- Ge$_2$La$_2$Pd$_5$ [R$\bar{3}$m]: r2SCAN cell volume (hexagonal axes) 1032 Å³, number of formula units Z 6
- YCoC2 [Amm2]: PBEsol cell volume 93.28 Å³, number of formula units Z 2
- In$_4$SbSn [P4mm]: LDA cell volume (6 atoms) 156.6 Å³, volume per atom 26.10 Å³
- InScCu4 [F-43m]: MACE-MPA-0 (machine-learned potential) cell volume (24 atoms) 356.7 Å³
- Hf$_2$S$_8$TiZr [P2/m]: PBE+D3(BJ) cell volume 249.3 Å³, number of atoms in the cell 12, volume per atom 20.78 Å³
- D022 niobium trialuminide [I4/mmm]: PBE cell volume 128.3 Å³, number of atoms in the cell 8
- Cu2S3 [Fdd2]: r2SCAN cell volume (40 atoms) 716.9 Å³
- H$_7$PSi$_7$ [Pm]: r²SCAN+rVV10 cell volume (Z = 1) 246.6 Å³, volume per atom 16.44 Å³